Simulation summary

We ran r2SCAN on LaMg6Sn2 (space group P4/mmm) and found that its density of states at the Fermi level is 0.35 per eV per atom.
When LaCu2P2 (space group P-3m1) is calculated with r2SCAN, the density of states at the Fermi level is 0.58 per eV per atom.
We ran r2SCAN on NbW2 (space group I4/mmm) and found that its density of states at the Fermi level is 0.36 per eV per atom.
When HfRh5As (space group P4/mmm) is calculated with r2SCAN, the density of states at the Fermi level is 0.64 per eV per atom.
When Ni6Be5B (space group Cmmm) is calculated with r2SCAN, the density of states at the Fermi level is 0.38 per eV per atom.
We ran r2SCAN on LaCoSi2 (space group Cmcm) and found that its density of states at the Fermi level is 0.48 per eV per atom.
We ran r2SCAN on Ti9Fe2Ru18B8 (space group P4/mbm) and found that its density of states at the Fermi level is 0.28 per eV per atom.
We ran r2SCAN on Y3ScRu4 (space group P4/mmm) and found that its density of states at the Fermi level is 0.67 per eV per atom.
When MnTa2Se6 (space group C2/m) is calculated with r²SCAN+rVV10, the density of states at the Fermi level is 0.40 per eV per atom.
When HfCo7 (space group P4/mmm) is calculated with r2SCAN, the density of states at the Fermi level is 0.58 per eV per atom.
We ran r2SCAN on SrPt4B (space group P6/mmm) and found that its density of states at the Fermi level is 0.44 per eV per atom.
We ran r2SCAN on NbPdSi (space group P21/m) and found that its density of states at the Fermi level is 0.50 per eV per atom.
When Cu4AuSb (space group F-43m) is calculated with r2SCAN, the density of states at the Fermi level is 0.19 per eV per atom.
When Ba3Sr5Cu4Co4O24 (space group Cm) is calculated with r²SCAN+U, the density of states at the Fermi level is 0.40 per eV per atom.
When La2Ni3RuSn4 (space group P-4m2) is calculated with r2SCAN, the density of states at the Fermi level is 0.54 per eV per atom.
When HfTi6Nb (space group Amm2) is calculated with r2SCAN, the density of states at the Fermi level is 1.00 per eV per atom.
When Sc6GeSe2S3 (space group C2/m) is calculated with r2SCAN, the density of states at the Fermi level is 0.44 per eV per atom.
When Mg2Au5 (space group C2/c) is calculated with r2SCAN, the density of states at the Fermi level is 0.26 per eV per atom.
When LaZnGe (space group P-6m2) is calculated with r2SCAN, the density of states at the Fermi level is 0.56 per eV per atom.
We ran r²SCAN+rVV10 on commensurate CDW 1T-TaSe2 (space group P-1) and found that its density of states at the Fermi level is 0.18 per eV per atom.
When ω-Zr is calculated with r2SCAN, the density of states at the Fermi level is 0.87 per eV per atom.
When SrMg2Pd (space group Cmcm) is calculated with r2SCAN, the density of states at the Fermi level is 0.60 per eV per atom.
We ran r2SCAN on SrPd6Ge4 (space group P-6m2) and found that its density of states at the Fermi level is 0.33 per eV per atom.
When BaAu2Ga (space group Pmmn) is calculated with r2SCAN, the density of states at the Fermi level is 0.44 per eV per atom.
When IrGa2Sn (space group Cmcm) is calculated with r2SCAN, the density of states at the Fermi level is 0.29 per eV per atom.
We ran r²SCAN+rVV10 on La6Sn2TeSe3 (space group C2/m) and found that its density of states at the Fermi level is 0.38 per eV per atom.
We ran r2SCAN on Ta3V3Sn2 (space group R32) and found that its density of states at the Fermi level is 0.99 per eV per atom.
We ran r2SCAN on Cu2O3 (space group Ia-3) and found that its density of states at the Fermi level is 0.47 per eV per atom.
When ZnAu2SiTe4 (space group I-42m) is calculated with r²SCAN+rVV10, the density of states at the Fermi level is 0.005 per eV per atom.
We ran r2SCAN on Ti2Nb4C3Sb3 (space group C2/c) and found that its density of states at the Fermi level is 0.32 per eV per atom.
We ran r2SCAN on ordered Ba0.5Sr0.5Sn3 (space group R-3m) and found that its density of states at the Fermi level is 0.46 per eV per atom.
When ScMg2Pd2Zn2 (space group C2/m) is calculated with r2SCAN, the density of states at the Fermi level is 0.39 per eV per atom.